{"formula": "LiPd2", "sg": "Fd-3m", "xc": "MS0", "mean density of states in a window of roughly ±0.4 eV centred on EF [states/eV per atom]": 0.414}
{"formula": "GaNi3", "sg": "I4/mmm", "xc": "r2SCAN", "enthalpy of formation [eV/atom]": -0.26}
{"formula": "Ba2Ca2SbAsO", "sg": "I4mm", "xc": "r²SCAN+rVV10", "occupation n_5p per Ba atom": 6.0, "mean energy of the filled barium 5p states measured from the valence band edge [eV]": -13.26, "occupation n_5s per Sb atom": 1.8, "mean energy of the filled antimony 5s states measured from the valence band edge [eV]": -8.08, "occupation n_5p per Sb atom": 4.9, "mean energy of the filled antimony 5p states measured from the valence band edge [eV]": -1.21}
{"formula": "MgN8Sc6Sn", "sg": "P-42m", "case": "Sn-site Nb, 1 in every 4 substituted", "xc": "PBEsol", "remark": "doubtful", "net spin magnetization integrated over the cell [Bohr magnetons]": 0.202, "maximum local spin moment [Bohr magnetons]": 0.013}